DFT results

## Sr3N in R-3c, no. 167
DFT-r2SCAN results
ρ: 3.05 g/cc
decomposition energy ΔEd (compound minus competing phases): 19 meV atom⁻¹
atomization energy per atom: 3.04 eV per atom
electronic DOS g(EF): 0.64 per eV per atom

## InZnAu4Y2 in P4/mmm, no. 123
DFT-r2SCAN results
ρλ product along the least favorable axis: 11.7 ×10⁻¹⁶ Ω m²

## BaMgPt in P4/nmm
DFT-r2SCAN results
heat of formation: -0.75 eV per atom

## CuZr4Sc in P4/mmm, no. 123
DFT-r2SCAN results
net spin moment: 0.00 Bohr magnetons per atom

## NiMgSr in Immm, no. 71
DFT-r2SCAN results
heat of formation: 0.01 eV per atom

## NaInP2S6 in Fdd2
r²SCAN+rVV10 results
hole effective mass along [010]: 3.0 m0
hole effective mass along [100]: 5.0 m0
effective mass of holes in the c direction: 16 m0

## Ga6MgLa in Pmm2, no. 25
DFT-r2SCAN results
reflectivity for light of wavelength 450 nm: 70 %
reflectivity for light of wavelength 550 nm: 73 %
reflectivity for light of wavelength 633 nm: 72 %
reflectivity for light of wavelength 650 nm: 73 %

## La2CoAlO6 in R-3
r²SCAN+U results
average phonon frequency of the La atoms: 137 cm-1
average phonon frequency of the Co atoms: 344 cm-1
average phonon frequency of the Al atoms: 412 cm-1
average phonon frequency of the O atoms: 426 cm-1

## Al9Co4Hf11 in Cmmm, no. 65
DFT-r2SCAN results
DOS at EF: 0.40 per eV per atom

## RuSr2Na3O6 in C2/m, no. 12
DFT-r2SCAN results
electron effective mass m*: 11.00 m0

## Ta2Mg2O7 in C2/m, no. 12
optB86b-vdW+U results
electron effective mass m*: 1.74 m0

## Al3AgSr3 in C2/m, no. 12
DFT-r2SCAN results
nearest-neighbour Al–Al distance: 2.63 Å
nearest-neighbour bond length d(Ag–Al): 2.71 Å
nearest-neighbour bond length d(Sr–Al): 3.34 Å
nearest-neighbour bond length d(Sr–Ag): 3.38 Å

## MgYPTe (001) in Pnma, no. 62
r²SCAN+rVV10 results
surface energy per unit area: 0.74 J/m²

## In5La6Sr in Immm, no. 71
DFT-r2SCAN results
fractional change in magnetic moment per fractional change in volume: 0.45
inverse volume compressibility: 42.7 GPa

## SnGe5 in Imm2, no. 44, +4.5% biaxial strain parallel to (010)
DFT (LDA) results
density of states N(E) averaged over approximately EF ± 0.2 eV: 0.059 states/eV per atom
strain energy per atom: 40.68 meV atom⁻¹
⟨σ∥⟩ (tension positive): 5.624 GPa

## chalcopyrite BeSiAs2 in I-42d, no. 122, Va_Si defect
DFT-HSE06 results
remark: further charges may be stable
(−2/−3) level relative to the valence band maximum: 1.65 eV
(−2/−3) level's depth below the conduction band minimum: 0.01 eV

## GaInAg2SeTe3 in P1, no. 1
DFT (LDA) results
remark: doubtful: the gap is so narrow that the bands may be crossed or inverted
calculated energy band gap: 0.08 eV

## Nb2W3B2 in C2/m
DFT-r2SCAN results
single-crystal elastic constant C44: 167 GPa
single-crystal elastic constant C55: 194 GPa
single-crystal elastic constant C66: 187 GPa
single-crystal elastic constant C15: -5.3 GPa
single-crystal elastic constant C25: -12.1 GPa
single-crystal elastic constant C35: 11.8 GPa

## C14H16N2O6Zn in P21/c, no. 14
r²SCAN+rVV10 shifted to the HSE06 gap results
nb(589 nm): 1.63
n(589 nm) at 14° from the a axis: 1.74
589 nm refractive index for polarization 49° off the c-axis: 1.83

## YLuBa3S6 in R-3c, no. 167
r²SCAN+rVV10 shifted to the HSE06 gap results
static refractive index n(0): 2.29
ion-clamped dielectric constant: 5.23
index of refraction at 589 nm: 2.41
birefringence in the long-wavelength limit: 0.100
birefringence (λ = 589 nm): 0.151
Abbe value: 13

## gallium phosphide, S_P–S_P complex
DFT-HSE06 results
remark: shallow levels aren't counted
most positive stable charge state: 2 e

## Ca4IrZn in C2/c, (001) surface, 11.0 Å film
DFT-PBEsol results
⟨dNN⟩: 2.832 Å
separation of the film's two opposite outermost atomic planes: 10.05 Å
separation of the closest pair of atoms: 2.691 Å

## Cu2La2Ge in C2/m, no. 12
DFT-r2SCAN results
remark: metallic, and in good metals electrons carry most of the heat
Pugh's ratio B/G: 2.38
speed of sound (longitudinal): 3.66 km s⁻¹
shear-wave speed cs: 1.90 km s⁻¹
mean acoustic wave velocity: 2.12 km s⁻¹
θ_Debye: 220 K
theoretical minimum κL: 0.50 W m-1 K-1

## Ca3As2F4 in Pmm2
DFT-r2SCAN results
ρ: 3.74 g/cc
decomposition energy ΔEd (compound minus competing phases): 41 meV atom⁻¹
atomization energy per atom: 4.80 eV per atom
electronic DOS g(EF): 0.07 per eV per atom